Simulation summary

compound, space group, functional, result
TaSe4, C2/m, r²SCAN+rVV10, cell volume V 503.8 Å³; number of formula units Z 4; volume per atom 25.19 Å³
L12 AuTi3, -, WC, cell volume V (4 atoms) 65.13 Å³
CaY2S3, P-3m1, DFT-r2SCAN, cell volume V (Z = 1) 130.0 Å³; volume per atom 21.67 Å³
ordered In0.4Al0.6As, I-4m2, DFT-r2SCAN, cell volume V 499.7 Å³; number of atoms in the cell 20; volume per atom 24.98 Å³
IrCo6, C2/m, MACE-MPA-0 (machine-learned potential), cell volume V 162.4 Å³; number of formula units Z 2; volume per atom 11.60 Å³
InN, -, PET-OMat-S (machine-learned potential), cell volume V 64.35 Å³; number of formula units Z 2; volume per atom 16.09 Å³
WTi2VC4, Pmm2, DFT-PBEsol, cell volume V (8 atoms) 80.77 Å³
BaCr2As2, I4/mmm, DFT-r2SCAN, cell volume V (Z = 2) 226.1 Å³